Computed values

DFT-r2SCAN run on PdPt2Sn6 [P-3m1] finished: mean interband ε2 from 800 to 2500 nm = 28
DFT-r2SCAN run on Y3RhPt2InGe2 [No. 38] finished: mean interband ε2 from 800 to 2500 nm = 19
DFT-r2SCAN run on Hf2VMn3 [R-3m] finished: mean interband ε2 from 800 to 2500 nm = 38
DFT-r2SCAN run on CoRhPt2 [No. 65] finished: mean interband ε2 from 800 to 2500 nm = 57
DFT-r2SCAN run on InTiSe2 [No. 160] finished: mean interband ε2 from 800 to 2500 nm = 24
DFT-r2SCAN run on Mn4GaSiC2 [No. 187] finished: mean interband ε2 from 800 to 2500 nm = 29
DFT-r2SCAN run on W2AlGe3 [No. 99] finished: mean interband ε2 from 800 to 2500 nm = 13
r2SCAN+rVV10 run on Y4SnAsTe2 [P2/m] finished: mean interband ε2 from 800 to 2500 nm = 4.2
r2SCAN+rVV10 run on CuTeSe4 [P2/c] finished: mean interband ε2 from 800 to 2500 nm = 16
DFT-r2SCAN run on La2Pd3AuSb4 [No. 115] finished: mean interband ε2 from 800 to 2500 nm = 32
DFT-r2SCAN run on HfRu4Ga3 [No. 47] finished: mean interband ε2 from 800 to 2500 nm = 22
DFT-r2SCAN run on Ti2AuAl2 [No. 127] finished: mean interband ε2 from 800 to 2500 nm = 31
DFT-r2SCAN run on TiNbCAs [No. 187] finished: mean interband ε2 from 800 to 2500 nm = 39
DFT-r2SCAN run on MgHfGa [P63/mmc] finished: mean interband ε2 from 800 to 2500 nm = 26
DFT-r2SCAN run on La3Al4Si6 [No. 164] finished: mean interband ε2 from 800 to 2500 nm = 20
DFT-r2SCAN run on YSc3Ir2 [Pmc21] finished: mean interband ε2 from 800 to 2500 nm = 30
DFT-r2SCAN run on MoMnGaC [No. 186] finished: mean interband ε2 from 800 to 2500 nm = 32
DFT-r2SCAN run on Ca2AlSi2 [P4/mbm] finished: mean interband ε2 from 800 to 2500 nm = 19
DFT-r2SCAN run on zirconium diphosphide (ZrP2) [No. 129] finished: mean interband ε2 from 800 to 2500 nm = 15
DFT-r2SCAN run on MgPd3Au12 [P4/mmm] finished: mean interband ε2 from 800 to 2500 nm = 20
DFT-r2SCAN run on Yb2Pd2In [No. 127] finished: mean interband ε2 from 800 to 2500 nm = 55
r2SCAN+rVV10 run on La3Ge3Br2 [C2/m] finished: mean interband ε2 from 800 to 2500 nm = 9.4
DFT-r2SCAN run on Hf2Zn3Ga3 [Pmmm] finished: mean interband ε2 from 800 to 2500 nm = 12
DFT-r2SCAN run on Hf2Ni2P3 [No. 12] finished: mean interband ε2 from 800 to 2500 nm = 35